SrPt intermetallic [P63/mmc, hexagonal] by DFT-r2SCAN => plasma frequency 3.30 eV, rms Fermi velocity 5.65 ×10⁵ m/s, resistivity times mean free path 27.7 ×10⁻¹⁶ Ω m², lowest plasma frequency 2.36 eV, highest plasma frequency 4.63 eV, resistivity times mean free path along best axis 14.7 ×10⁻¹⁶ Ω m²
WC-type niobium(III) nitride, pressurized to 2.5 GPa by DFT-r2SCAN => lattice constant a 2.945 Å, lattice constant c 2.870 Å, density 8.235 g/cm³, mean distance to the nearest neighbour 2.225 Å, shortest distance from N to its first shell of neighbours 2.225 Å, longest distance from N to its first shell of neighbours 2.225 Å; vs observed: NbN (WC type, P-6m2) at ambient pressure: a = 2.95 Å (Nb-rich limit of homogeneity range); NbN (fcc, Fm-3m) at ambient pressure: density = 8.4 g/cm³ (298 K)
3R-RhCuO2, dysprosium substitutional on copper by r2SCAN with HSE06 band edges (remark: further charges may be stable; 4f levels left out) => transition level above valence band (+2/+1) 2.00 eV, transition level below conduction band (+2/+1) 0.25 eV, transition level above valence band (+1/0) 2.19 eV, transition level below conduction band (+1/0) 0.06 eV
Rb2PuSnTe4 (rubidium plutonium tin telluride) [P2/m, monoclinic] by DFT-HSE06 => computed band gap 0.00 eV